Calculations on Li2CdGeS2Se2 [C2] with DFT-r2SCAN yield a Cd-site bond length averaged over the 4 nearest neighbours of 2.619 angstrom.

Calculations on intermetallic Nb2WCr [P4/mmm] with DFT-r2SCAN yield a shortest Nb–Cr distance of 2.75 angstrom and a shortest Nb–W distance of 2.75 angstrom.

Calculations on the cobalt zirconium sulfide CoZr2S4 [Cm] with DFT-r2SCAN yield a hull distance of 43 meV/atom, a cohesive energy E_c of 5.48 eV atom⁻¹ and a ρ of 4.51 g/cm³.

With DFT-r2SCAN, we obtain for the niobium boride Nb2B3 [Cmcm] a calculated band gap of 0.0 eV.

Calculations on the strontium magnesium vanadium oxide SrMg2V2O8 [I4_1cd] with DFT-r2SCAN (remark: signs depend on the cell's orientation) yield an electronic term of the EO tensor element r33 of 0.16 pm/V, an electronic term of the EO tensor element r13 of 0.05 pm/V and an electronic term of the EO tensor element r51 of 0.06 pm/V.

With DFT-r2SCAN, we obtain for VNi4P16 [C2/c] a V_zz at the V nucleus of -2.16 ×10²¹ V/m², a V quadrupolar asymmetry parameter η_Q of 0.26, a size of the V NMR quadrupolar coupling C_Q of 2.71 MHz and a highest nuclear quadrupole resonance frequency of vanadium of 0.577 MHz.

With DFT-r2SCAN, we obtain for YBiV2O8 [I-4m2] a compression modulus of 131 GPa.

With DFT-r2SCAN, we obtain for Zr6MoRh5 [Cmmm] a (ρλ)_max (worst transport axis) of 14.0 ×10⁻¹⁶ Ω m².

With DFT-HSE06, we obtain for intermetallic TaNb2Au6 [R-3m] (at 8 GPa) a calculated band gap of 0.0 eV.

Calculations on intermetallic V4GaSn [P4/mmm] with DFT-r2SCAN yield a plasma frequency ω_p of 1.88 eV, a root mean square (RMS) electron velocity on the Fermi surface of 1.65 ×10⁵ m/s, a bulk resistivity × electron mean free path of 24.4 ×10⁻¹⁶ Ω m², a minimum plasma frequency of 0.77 eV, a maximum plasma frequency of 2.23 eV and a ρλ product along the best axis of 17.3 ×10⁻¹⁶ Ω m².

With r²SCAN+rVV10, we obtain for intermetallic La2NiRhBi4 [P-4m2] an absorptive part of the interband relative permittivity at 0.5 eV of 118, an absorptive part of the interband relative permittivity at 0.75 eV of 52, an absorptive part of the interband relative permittivity at 1 eV of 22, an absorptive part of the interband relative permittivity at 1.25 eV of 14, an absorptive part of the interband relative permittivity at 1.5 eV of 12 and an absorptive part of the interband relative permittivity at 2 eV of 11.

With DFT-r2SCAN, we obtain for intermetallic Rh8Ir2Pt [C2/m] a Bader partial charge averaged over Rh sites of 0.07 e, a Bader partial charge averaged over Ir sites of -0.10 e and a Bader partial charge averaged over Pt sites of -0.33 e.

With DFT-r2SCAN, we obtain for intermetallic MgFe2Rh3 [P4/mmm] a (ρλ)_max (worst transport axis) of 38.4 ×10⁻¹⁶ Ω m² and a transport spin polarization of 70 %.

Calculations on the tantalum antimonide Ta3Sb [P4/mmm] with DFT-r2SCAN yield an unscreened free-electron (Drude) plasma energy of 4.31 eV, a lowest bare plasma energy over all polarisations of 4.25 eV, a lowest-energy plasmon of 20.56 eV, a solar absorptance of an opaque sample of 42 %, a T_lum (film thickness 10 nm) of 19 % and a hyperbolic spectral bandwidth Δ(ħω) of 0.00 eV.

With DFT-r2SCAN, we obtain for the gadolinium iron iodide Gd2Fe2I [P6_3/mmc] a N(E_F) of 0.68 per eV per atom.

Calculations on In2Ga2SbAs3 [C2] with DFT-PBEsol yield an atomic volume of 27 Å^3/atom.

With DFT-r2SCAN, we obtain for ZnGa3 [Pm-3m] an absorptive part of the interband relative permittivity at 3 eV of 4.6 and an absorptive part of the interband relative permittivity at 5 eV of 0.96.

With DFT-r2SCAN, we obtain for CuHg2BS4(102) surface [I-4] a γ_surf of 0.3 J m⁻².

Calculations on Hf2ZrNi4Bi2Sb2 [I-42m] with DFT-r2SCAN yield a density-of-states mass of conduction electrons of 2.0 m0, an effective conduction band density of states (300 K) of 7.2e+19 per cm³, an energy separation to the next conduction band of 0.00 eV, an effective mass of holes of 0.99 m0, a valence-band density-of-states effective mass of 1.6 m0 and a N_v at 300 K of 4.9e+19 per cm³.

With DFT-r2SCAN, we obtain for the vanadium manganese ruthenium silicide VMnRu4Si2 [R-3m] a size of the Mn NMR quadrupolar coupling C_Q of 0.591 MHz, a highest nuclear quadrupole resonance frequency of manganese of 0.177 MHz, a V_zz at the Si nucleus of 0.17 ×10²¹ V/m² and a Si quadrupolar asymmetry parameter η_Q of 0.00.

Calculations on Rb2TeF8 [Imm2] with DFT-r2SCAN yield an electron effective mass m* of 1.40 m0.

Calculations on Cs2KVOF5 [I4mm] with r²SCAN+U yield a V atomic magnetic moment μ(V) of 0.75 μ_B and an O atomic magnetic moment μ(O) of -0.11 μ_B.

Calculations on C9H9ClN2O2 [P-1] with r²SCAN+rVV10 shifted to the HSE06 gap yield an index of refraction at 589 nm along a principal axis tilted 16° from a of 1.57, a refractive index n at 4° from [010] (λ = 589 nm) of 1.97 and a n at 589 nm along the indicatrix axis 24° from the crystallographic c axis of 2.37.

Calculations on SrCaMnWO6 [F-43m] with r²SCAN+U yield a magnetic moment per atom of 0.0 μB per atom.